Within PBE, Co$_3$Al$_2$Fe (P-3m1) is found to have a cell volume V of 69.32 Å³ and a number of formula units Z of 1.
cotunnite (PbCl2) (Pnma) was studied in revTPSS, where its cell volume V (Z = 4) equals 317.2 Å³.
LaY2In (Pmm2) was studied in LDA, where its cell volume V (4 atoms) equals 111.6 Å³.
Mg3ZnS2Se2 (P3m1) was studied in PBEsol, where its cell volume V equals 187.0 Å³ and its number of atoms in the cell equals 8.